With r2SCAN+rVV10, we obtain for TlTmTe2 (R-3m) a unit cell volume (hexagonal axes) of 401.2 Å³, a number of formula units Z of 3 and a volume per atom of 33.43 Å³.